Simulation summary

Ti2CaO4 (space group Cmcm, #63), Sr_Ca center, 1 in every 6 substituted by HSE06 => DOS near EF (about ±0.4 eV) 0.042 states/eV per atom